Ba2CaO3 (space group P-3m1, no. 164) by r2SCAN => phonon free energy F_ph(50 K) 35 meV atom⁻¹, phonon free energy F_ph(100 K) 32 meV atom⁻¹, phonon free energy F_ph(200 K) 14 meV atom⁻¹, phonon free energy F_ph(298 K) -14 meV atom⁻¹, phonon free energy F_ph(600 K) -142 meV atom⁻¹, phonon free energy F_ph(1000 K) -371 meV atom⁻¹
CsFe2S3 (space group Cmcm, no. 63) by r2SCAN+rVV10 => phonon free energy F_ph(50 K) 36 meV atom⁻¹, phonon free energy F_ph(100 K) 32 meV atom⁻¹, phonon free energy F_ph(200 K) 12 meV atom⁻¹, phonon free energy F_ph(298 K) -17 meV atom⁻¹, phonon free energy F_ph(600 K) -149 meV atom⁻¹, phonon free energy F_ph(1000 K) -383 meV atom⁻¹
caesium praseodymium sulfate (space group Pnna, no. 52) by r2SCAN => phonon free energy F_ph(50 K) 86 meV atom⁻¹, phonon free energy F_ph(100 K) 83 meV atom⁻¹, phonon free energy F_ph(200 K) 71 meV atom⁻¹, phonon free energy F_ph(298 K) 53 meV atom⁻¹, phonon free energy F_ph(600 K) -37 meV atom⁻¹, phonon free energy F_ph(1000 K) -208 meV atom⁻¹
SrCo2(PO4)2 (space group P-1, no. 2) by r2SCAN+U => phonon free energy F_ph(50 K) 84 meV atom⁻¹, phonon free energy F_ph(100 K) 82 meV atom⁻¹, phonon free energy F_ph(200 K) 72 meV atom⁻¹, phonon free energy F_ph(298 K) 56 meV atom⁻¹, phonon free energy F_ph(600 K) -27 meV atom⁻¹, phonon free energy F_ph(1000 K) -189 meV atom⁻¹
La3NiPd2Sn3 (space group P-62m, no. 189) by r2SCAN => phonon free energy F_ph(50 K) 19 meV atom⁻¹, phonon free energy F_ph(100 K) 13 meV atom⁻¹, phonon free energy F_ph(200 K) -15 meV atom⁻¹, phonon free energy F_ph(298 K) -54 meV atom⁻¹, phonon free energy F_ph(600 K) -218 meV atom⁻¹, phonon free energy F_ph(1000 K) -496 meV atom⁻¹
Ca3Al3SbSi2O14 (space group P321, no. 150) by r2SCAN => phonon free energy F_ph(50 K) 83 meV atom⁻¹, phonon free energy F_ph(100 K) 82 meV atom⁻¹, phonon free energy F_ph(200 K) 74 meV atom⁻¹, phonon free energy F_ph(298 K) 61 meV atom⁻¹, phonon free energy F_ph(600 K) -14 meV atom⁻¹, phonon free energy F_ph(1000 K) -166 meV atom⁻¹
NiHf2S4 (space group Cm, no. 8) by r2SCAN => phonon free energy F_ph(50 K) 40 meV atom⁻¹, phonon free energy F_ph(100 K) 37 meV atom⁻¹, phonon free energy F_ph(200 K) 22 meV atom⁻¹, phonon free energy F_ph(298 K) -3 meV atom⁻¹, phonon free energy F_ph(600 K) -120 meV atom⁻¹, phonon free energy F_ph(1000 K) -335 meV atom⁻¹
Ba3OTe2 (space group Pnma, no. 62) by r2SCAN+rVV10 => phonon free energy F_ph(50 K) 20 meV atom⁻¹, phonon free energy F_ph(100 K) 13 meV atom⁻¹, phonon free energy F_ph(200 K) -17 meV atom⁻¹, phonon free energy F_ph(298 K) -57 meV atom⁻¹, phonon free energy F_ph(600 K) -226 meV atom⁻¹, phonon free energy F_ph(1000 K) -510 meV atom⁻¹
SmAg2In (space group Fm-3m, no. 225) by r2SCAN => phonon free energy F_ph(50 K) 15 meV atom⁻¹, phonon free energy F_ph(100 K) 7 meV atom⁻¹, phonon free energy F_ph(200 K) -25 meV atom⁻¹, phonon free energy F_ph(298 K) -69 meV atom⁻¹, phonon free energy F_ph(600 K) -249 meV atom⁻¹, phonon free energy F_ph(1000 K) -547 meV atom⁻¹
Sr4SnTe5 (space group I4, no. 79) by r2SCAN+rVV10 => phonon free energy F_ph(50 K) 16 meV atom⁻¹, phonon free energy F_ph(100 K) 8 meV atom⁻¹, phonon free energy F_ph(200 K) -23 meV atom⁻¹, phonon free energy F_ph(298 K) -66 meV atom⁻¹, phonon free energy F_ph(600 K) -243 meV atom⁻¹, phonon free energy F_ph(1000 K) -537 meV atom⁻¹
cobalt(II) pyroarsenate (space group Cm, no. 8) by r2SCAN+U => phonon free energy F_ph(50 K) 72 meV atom⁻¹, phonon free energy F_ph(100 K) 70 meV atom⁻¹, phonon free energy F_ph(200 K) 60 meV atom⁻¹, phonon free energy F_ph(298 K) 42 meV atom⁻¹, phonon free energy F_ph(600 K) -46 meV atom⁻¹, phonon free energy F_ph(1000 K) -218 meV atom⁻¹
Ti4N3 (space group R-3m) by r2SCAN => phonon free energy F_ph(50 K) 72 meV atom⁻¹, phonon free energy F_ph(100 K) 71 meV atom⁻¹, phonon free energy F_ph(200 K) 65 meV atom⁻¹, phonon free energy F_ph(298 K) 53 meV atom⁻¹, phonon free energy F_ph(600 K) -21 meV atom⁻¹, phonon free energy F_ph(1000 K) -173 meV atom⁻¹